[DFT (r2SCAN)] Na2Ge2S5 (Cmcm): S_vib at 50 K = 43.2 J/(mol K), S_vib at 100 K = 111.6 J/(mol K), S_vib at 200 K = 220.5 J/(mol K), S_vib at 298 K = 297.9 J/(mol K), S_vib at 600 K = 446.4 J/(mol K), S_vib at 1000 K = 558.9 J/(mol K)
[DFT (r2SCAN)] stannite Cu₂HgGeS₄: S_vib at 50 K = 42.4 J/(mol K), S_vib at 100 K = 102.4 J/(mol K), S_vib at 200 K = 200.0 J/(mol K), S_vib at 298 K = 270.4 J/(mol K), S_vib at 600 K = 403.2 J/(mol K), S_vib at 1000 K = 503.2 J/(mol K)
[r2SCAN+rVV10] orthorhombic AtCl₃ (Cmc2₁, #36): S_vib at 50 K = 36.4 J/(mol K), S_vib at 100 K = 78.0 J/(mol K), S_vib at 200 K = 134.8 J/(mol K), S_vib at 298 K = 172.0 J/(mol K), S_vib at 600 K = 240.0 J/(mol K), S_vib at 1000 K = 290.4 J/(mol K)
[r2SCAN+U] monoclinic Ba₃Zr₂MoO₉ (C2/m, #12): S_vib at 50 K = 28 J/(mol K), S_vib at 100 K = 104 J/(mol K), S_vib at 200 K = 249 J/(mol K), S_vib at 298 K = 363 J/(mol K), S_vib at 600 K = 598 J/(mol K), S_vib at 1000 K = 783 J/(mol K)
[DFT (r2SCAN)] monoclinic MnSc₂Se₄ (C2/m, #12): S_vib at 50 K = 23.8 J/(mol K), S_vib at 100 K = 82.6 J/(mol K), S_vib at 200 K = 178.5 J/(mol K), S_vib at 298 K = 242.9 J/(mol K), S_vib at 600 K = 361.2 J/(mol K), S_vib at 1000 K = 449.4 J/(mol K)
[DFT (r2SCAN)] ZrIr3B4 (P63/m): S_vib at 50 K = 12.8 J/(mol K), S_vib at 100 K = 50.4 J/(mol K), S_vib at 200 K = 120.8 J/(mol K), S_vib at 298 K = 178.4 J/(mol K), S_vib at 600 K = 300.0 J/(mol K), S_vib at 1000 K = 397.6 J/(mol K)
[r2SCAN+U] orthorhombic Y₂FeSbO₇ (Imma, #74): S_vib at 50 K = 11 J/(mol K), S_vib at 100 K = 48 J/(mol K), S_vib at 200 K = 135 J/(mol K), S_vib at 298 K = 211 J/(mol K), S_vib at 600 K = 376 J/(mol K), S_vib at 1000 K = 510 J/(mol K)
[r2SCAN+rVV10] monoclinic Rb₂NaPaTe₄ (P2/m, #10): S_vib at 50 K = 80.8 J/(mol K), S_vib at 100 K = 182.4 J/(mol K), S_vib at 200 K = 308.8 J/(mol K), S_vib at 298 K = 386.4 J/(mol K), S_vib at 600 K = 524.8 J/(mol K), S_vib at 1000 K = 626.4 J/(mol K)